First-principles data

compound & symmetry & system & functional & remark & result \\
\hline
tetragonal BeZnSe₂ & I4̄2d & - & HSE & - & calculated band gap 3.6 eV \\
inverse perovskite AuRb₃O & - & negative charge carriers (e⁻) & r2SCAN+SOC & The undoped crystal's own electrons and holes change the coefficient by 10 μV/K or more up to 10¹⁸ per cm³ at 300 K, up to 10²⁰ at 600 K and up to 10²⁰ at 900 K, and the second set's often at heavier doping and lower temperature too. Those values hang on the gap, and on giving electrons and holes the same relaxation time. r2SCAN usually makes a gap too narrow. HSE06 gives these bands a gap of 0.94 eV & Seebeck coefficient at 300 K (doping 1e+18 per cm³) -249 μV/K; Seebeck coefficient at 300 K (doping 1e+19 per cm³) -261 μV/K; Seebeck coefficient at 300 K (doping 1e+20 per cm³) -109 μV/K; Seebeck coefficient at 300 K (doping 1e+21 per cm³) -32 μV/K \\
tetragonal Pd₂BaSb₂ & I4/mmm & - & r2SCAN+rVV10 & - & mean Bader charge (Ba) 1.30 e; mean Bader charge (Pd) -0.57 e; mean Bader charge (Sb) -0.08 e \\
monoclinic HBiS₂ & C2/m & - & r2SCAN+D3(BJ) & - & formation energy -0.4 eV per atom \\
BiTeI on HfNBr & - & - & HSE06 with r2SCAN's spin-orbit shift & - & calculated lower sheet's gap 2.97 eV; calculated upper sheet's gap 1.17 eV \\
La3Ge2 & P4/mbm & - & r²SCAN & - & formation energy -0.8 eV per atom \\
tetragonal InMn₂W & P4/mmm & - & GGA-PBEsol & - & density of states within about 0.2 eV of the Fermi level 0.917 states/eV per atom; mean Fermi velocity 1.774 10⁵ m/s; spin polarisation near the Fermi level -73.39 %; largest spin moment on one atom 0.488 μB; magnetocrystalline anisotropy (positive for an easy axis) -0.177 meV/atom; magnetocrystalline anisotropy per volume (positive for an easy axis) -2.023 MJ/m³ \\
tetragonal BiF₅ & I4/m & - & r2SCAN+rVV10 & - & mean on site force constant (Bi) 615 N/m; mean on site force constant (F) 135 N/m \\
monoclinic Rh₇Ni₃ & C2/m & - & r²SCAN & - & plasma frequency 5.58 eV; rms Fermi velocity 3.76 ×10⁵ m/s; resistivity times mean free path 6.72 ×10⁻¹⁶ Ω m²; lowest plasma frequency 4.97 eV; highest plasma frequency 6.07 eV; resistivity times mean free path along best axis 5.82 ×10⁻¹⁶ Ω m² \\
Ir3Pt2Ag & Cm & - & GGA-PBEsol & - & formation energy 0.1 eV per atom \\
cubic Zn₃Mo₃N & Fd3̄m & - & r²SCAN & - & calculated band gap 0.0 eV \\
orthorhombic VTaP & Pnma & - & r²SCAN & - & magnetic moment 0.0 μB per atom \\
rhombohedral Lu₄Ba₃O₉ & R3 & - & HSE & - & electronic permittivity 3.76; refractive index 1.94; birefringence 0.028; reflectance below the gap 0.102; electronic polarisability 29.5 Å³ per formula unit \\
tetragonal ZnRh₅W₄(101) & P4/mmm & 5.4 Å film & r2SCAN+SOC & - & calculated band gap 0.0 eV \\
orthorhombic VTiNb₂S₂O₆ & Amm2 & - & AM05 & - & magnetic moment 0.2 μB per atom \\
monoclinic TiZn₂Ag₄GeS₈ & C2 & on the lattice of Ag4Zn2TiGeSe8 & r²SCAN & - & hole mass (harmonic mean over directions) 1.356 m_e \\